DFT results

formula  space group  case  method  remark  result
TeOF₂  P2₁  free holes  r²SCAN with spin–orbit coupling  -  Seebeck coefficient at 300 K (doping 1e+18 per cm³) 657 μV/K; Seebeck coefficient at 300 K (doping 1e+19 per cm³) 459 μV/K; Seebeck coefficient at 300 K (doping 1e+20 per cm³) 264 μV/K; Seebeck coefficient at 300 K (doping 1e+21 per cm³) 95 μV/K
TlLiNa₂I₄  Cmmm  -  PBEsol  without LO-TO splitting  top optical phonon 200 cm⁻¹
NbBSe  R3̄m  neutral V_{B}, relative to the pure elements, supercell of 24 atoms  LAK  doubtful: it includes the strain energy of another functional's geometry  defect formation energy 2.32 eV
Au₂Ca₃Si₄  C2/m  -  r2SCAN  -  states at Fermi level with spin-orbit coupling 0.36 per eV per atom
BiLi₆Te₂  P3̄m1  (011̄1) face  r²SCAN+D4  -  surface energy 0.32 J/m²
Al₅Cu₄Ru  P4/mmm  -  MACE-MPA-0 (machine-learned potential)  without LO-TO splitting  top optical phonon 347 cm⁻¹
C₂₂H₂₃ClN₂O₃  P1  -  HSE06  -  theoretical least direct gap 4.17 eV; theoretical band gap with spin-orbit coupling 4.11 eV
HfAuN  I4/mmm  -  r2SCAN  -  unscreened plasma energy of free electrons 4.39 eV; least unscreened plasma energy over polarisations 2.19 eV; lowest plasmon 13.52 eV; plasmonic quality −ε1/ε2 at 633 nm 0.11; sunlight absorbed by an opaque piece 52 %
Al₃Au₄Sc  R3̄m  -  r2SCAN  -  elastic constant (C11) 203 GPa; elastic constant (C12) 117 GPa; elastic constant (C13) 99.0 GPa; elastic constant (C33) 112 GPa; elastic constant (C44) 16.2 GPa; elastic constant (C14) -18.9 GPa
TiPtS2Se2  P3m1  -  rVV10  -  theoretical band gap 0.00 eV
vanadium(II) phosphate  P2₁/c  -  r²SCAN+U  -  net moment 0.00 μB per atom
In₂CaTe₄  I422  -  HSE06  -  theoretical band gap 1.37 eV
C₆H₆BrNO₂  P2₁/c  -  r²SCAN+rVV10  -  quadrupole coupling size (Br) 54.0 MHz; highest NQR line (Br) 27.7 MHz
AuMn₇N₂  P4/mmm  -  r2SCAN  -  elastic constant (C11) 276 GPa; elastic constant (C12) 66.8 GPa; elastic constant (C13) 70.1 GPa; elastic constant (C33) 278 GPa; elastic constant (C44) 86.7 GPa; elastic constant (C66) 85.5 GPa
Ga₄In₇Ba₃  C2/m  -  r2SCAN  -  resistivity times mean free path along worst axis 30.3 ×10⁻¹⁶ Ω m²
VMgF₄  Cmmm  -  r²SCAN+U  -  largest spin moment within a sphere 2.28 μB
A-site-ordered perovskite Mn₄Cu₃YbO₁₂  -  -  r²SCAN+U  -  site moments (Yb) -0.77 μB; site moments (Mn) 2.85 μB
amorphous zinc tin magnesium oxide (Sn/(Zn+Sn+Mg) = 0.39, Mg/(Zn+Sn+Mg) = 0.21)  -  -  r²SCAN+rVV10  a learned potential made the glass  electronic dielectric constant 3.97; static dielectric constant 13.4
SnIr₅Hf₂  Pbam  -  r2SCAN  -  resistivity times mean free path along worst axis 51.3 ×10⁻¹⁶ Ω m²
CdPuF5  C2/c  -  r²SCAN+U  -  theoretical least direct gap 1.84 eV; theoretical band gap with spin-orbit coupling 1.42 eV
IrNiSb  P4/nmm  -  r2SCAN  -  volume 15.4 Å³ per atom
perovskite barium zirconium trisulfide  Pnma  -  r²SCAN with spin–orbit coupling  The undoped crystal's own electrons and holes change the coefficient by 10 μV/K or more up to 10¹⁸ per cm³ at 900 K, and the second set's often at heavier doping and lower temperature too. Those values hang on the gap, and on giving electrons and holes the same relaxation time. r2SCAN usually makes a gap too narrow. HSE06 gives these bands a gap of 1.75 eV  undoped conductivity over relaxation time (a, 900 K) 0.0052 ×10¹⁸ per Ω m s; undoped conductivity over relaxation time (b, 900 K) 0.0073 ×10¹⁸ per Ω m s; undoped conductivity over relaxation time (c, 900 K) 0.0048 ×10¹⁸ per Ω m s
Sn₂FeF₆  P1̄  -  r²SCAN+U+rVV10  -  hole mass (at 10° from [1−10]) 43 m_e
ZrPtAuIn  F-43m  197Au Mössbauer spectrum  r2SCAN  -  quadrupole splitting (Au) 0.00 mm/s